ordered Hf0.5Ti0.5S2 (space group I-4m2) / DFT-PBE / conventional cell volume (12 atoms) 267.6 Å³
IIn (space group Cmcm) / revTPSS / conventional cell volume 284.4 Å³ / number of atoms in the cell 8 / volume per atom 35.55 Å³
CoAl2S4 (space group I-42m) / r2SCAN+rVV10 / conventional cell volume 282.5 Å³ / number of formula units Z 2
DyZn5 (space group P6/mmm) / r2SCAN+rVV10 / conventional cell volume (6 atoms) 97.32 Å³
C3Nb4 (space group I4/mmm) / DFT-PBEsol / conventional cell volume (Z = 2) 173.3 Å³
BrF2KPb (space group Cmcm) / r2SCAN+rVV10 / conventional cell volume 438.8 Å³ / number of formula units Z 4 / volume per atom 21.94 Å³
Mn(OH)2 (space group P212121) / DFT-PBE / conventional cell volume 229.0 Å³ / number of atoms in the cell 20
AlGaN2 (space group P3m1) / PET-MAD-S 1.6 (machine-learned potential) / conventional cell volume 43.61 Å³ / number of formula units Z 1
Ir2Co5NiGe4 (space group Fmm2) / DFT-PBEsol / conventional cell volume (48 atoms) 601.2 Å³
Bi2Cl2OSe (space group P-4m2) / SevenNet-l3i5 (machine-learned potential) / conventional cell volume 141.4 Å³ / number of formula units Z 1 / volume per atom 23.57 Å³
As4PaU (space group P21/m) / DFT-r2SCAN / conventional cell volume (12 atoms) 269.9 Å³ / volume per atom 22.49 Å³
Cs2GeClBr5 (space group I4mm) / DFT-PBEsol / conventional cell volume (18 atoms) 594.3 Å³
GeIn2O6Si (space group C2) / DFT-HSE06 / conventional cell volume 534.4 Å³ / number of formula units Z 4
Ba2O3 (space group Pbcn) / DFT-r2SCAN / conventional cell volume (20 atoms) 378.8 Å³
CuRh2Si (space group Immm) / DFT-HSE06 / conventional cell volume 99.00 Å³ / number of formula units Z 2
AgIn2LaZn (space group I-4m2) / DFT-r2SCAN / conventional cell volume (Z = 2) 239.6 Å³ / volume per atom 23.96 Å³